Calculated properties

spinel FeCr2S4 in Fd-3m, double counting: fixed, kelvin: 600 | PBEsol+DMFT at 600 K with a fixed double counting, paramagnetic | paramagnet's gap by DMFT 0.0 eV | paramagnet's largest lasting local moment along one axis by DMFT 3.2 μB | largest instantaneous local moment along one axis by DMFT 3.32 μB
TiTe in P63/mmc | r2SCAN+rVV10 | share of sunlight that a flat surface absorbs 58 % | plasmonic quality −ε1/ε2 at 532 nm 0.00 | reflectance at 532 nm 33 % | transmittance of daylight through a film 10 nm thick 45 %